## WMoSSe3 (space group P21/m)
PET-OMAD-S+D3(BJ) (machine-learned potential) results
volume of the unit cell: 218.8 Å³
number of atoms in the cell: 12

## tetragonal SrAuCuGe$_{2}$ (space group #119)
PBEsol results
unit cell volume: 196.3 Å³
number of formula units Z: 2
volume per atom: 19.63 Å³

## ThCr2Si2-type LaCo$_{2}$P$_{2}$ (space group #139)
PBEsol results
unit cell volume (Z = 2): 153.7 Å³
volume per atom: 15.37 Å³

## orthorhombic V$_{2}$MoSn (space group #40)
PET-OMat-S (machine-learned potential) results
cell volume: 251.2 Å³
number of atoms in the cell: 16

## Ga4NP2As (space group R3m)
PBEsol results
unit cell volume (hexagonal axes): 443.2 Å³
number of formula units Z: 3
volume per atom: 18.47 Å³

## orthorhombic VCo$_{2}$Pt (space group #59)
r2SCAN results
volume of the conventional unit cell (Z = 2): 99.44 Å³

## rhombohedral GaAl$_{3}$As$_{4}$ (space group #160)
OFR2 results
conventional cell volume (hexagonal axes): 543.6 Å³
number of formula units Z: 3

## rhombohedral CoSc$_{7}$I$_{12}$ (space group #148)
r2SCAN+U+rVV10 results
unit cell volume (hexagonal axes, Z = 3): 1940 Å³
volume per atom: 32.33 Å³

## trigonal Ca$_{3}$Pd$_{9}$GeB$_{2}$ (space group #164)
r2SCAN results
volume of the unit cell: 255.2 Å³
number of atoms in the cell: 15
volume per atom: 17.01 Å³

## LaCdGa3 (space group F222)
r2SCAN results
unit-cell volume: 428.1 Å³
number of atoms in the cell: 20
volume per atom: 21.41 Å³

## FeSi-type OsSi (space group #198)
PBE results
unit cell volume: 110.3 Å³
number of atoms in the cell: 8

## TiSnTaS6 (space group Cm)
rVV10 results
cell volume: 386.2 Å³
number of formula units Z: 2

## HgTe (space group F-43m)
Stillinger-Weber (force field) results
unit cell volume (Z = 4): 269.6 Å³
volume per atom: 33.70 Å³

## trigonal Tl$_{2}$O (space group #164)
HSE06+D3 results
unit cell volume (Z = 1): 65.97 Å³

## monoclinic ZrSnS$_{4}$ (space group #10)
r2SCAN+D3(BJ) results
volume of the conventional unit cell (6 atoms): 138.0 Å³

## HfZrSnSe6 (space group R3)
r2SCAN+D3(BJ) results
cell volume V (hexagonal axes, 27 atoms): 700.5 Å³
volume per atom: 25.95 Å³

## tetragonal SrMnAs (space group #129)
r2SCAN+D3(BJ) results
remark: not the ground state; doubtful: it relaxed to a cell whose proportions differ from the given one's by over 8%
conventional cell volume (6 atoms): 153.6 Å³

## orthorhombic Mg$_{4}$Al (space group #71)
PBEsol results
cell volume V (Z = 2): 210.9 Å³

## tetragonal Hg$_{2}$Ga$_{4}$GeSiP$_{8}$ (space group #111)
HSE06 results
volume of the unit cell (16 atoms): 337.3 Å³
volume per atom: 21.08 Å³

## orthorhombic Cr$_{5}$Fe (space group #65)
MEAM (force field) results
unit-cell volume: 143.0 Å³
number of formula units Z: 2

## monoclinic Ac$_{2}$O$_{3}$ (space group #11)
r2SCAN+rVV10 results
volume of the conventional unit cell (Z = 4): 353.4 Å³

## monoclinic Si$_{3}$C (space group #12)
PET-MAD-S 1.6 (machine-learned potential) results
volume of the conventional unit cell: 237.5 Å³
number of atoms in the cell: 16
volume per atom: 14.84 Å³

## cubic SrCaFeGeO$_{6}$ (space group #216)
PBEsol results
unit cell volume: 433.1 Å³
number of formula units Z: 4

## rhombohedral AgAlS$_{2}$ (space group #160)
LDA results
unit cell volume (hexagonal axes): 210.2 Å³
number of formula units Z: 3
volume per atom: 17.51 Å³

## monoclinic Zr$_{2}$TiWN$_{4}$ (space group #12)
PET-OMat-S (machine-learned potential) results
cell volume V: 175.3 Å³
number of atoms in the cell: 16

## tetragonal CdHgOTe (space group #81)
MACE-MPA-0+D3(BJ) (machine-learned potential) results
conventional cell volume (Z = 4): 388.9 Å³
volume per atom: 24.30 Å³

## Cu3Au-type PdCu$_{3}$
MEAM (force field) results
unit cell volume (4 atoms): 48.19 Å³

## CsCl-type PdAl
EAM (force field) results
unit cell volume: 32.17 Å³
number of atoms in the cell: 2

## trigonal NbMo$_{3}$S$_{6}$Se$_{2}$ (space group #156)
PBE+D3(BJ) results
cell volume V (Z = 1): 217.6 Å³

## Fe3Cu (space group Cmmm)
r2SCAN results
cell volume: 93.76 Å³
number of atoms in the cell: 8

## Lu2Y2Pu (space group R-3m)
PBE results
volume of the conventional unit cell (hexagonal axes): 452.1 Å³
number of atoms in the cell: 15

## Pb3SnSe3S (space group Cm)
HISS results
cell volume (Z = 2): 450.9 Å³
volume per atom: 28.18 Å³